Compound & Space group & Method & Result \\
\hline
francium lithium lead sulfide (FrLiPbS$_2$) & C2/m & r2SCAN+rVV10 & distance to the convex hull 7 meV per atom; density 5.34 g/cm³; formation energy per atom including spin-orbit coupling -1.064 eV/atom \\
TlRbAsS$_3$ & C2/m & r2SCAN+rVV10 & distance to the convex hull 62 meV per atom; cohesive energy 3.18 eV/atom; density 4.32 g/cm³; formation energy per atom including spin-orbit coupling -0.582 eV/atom \\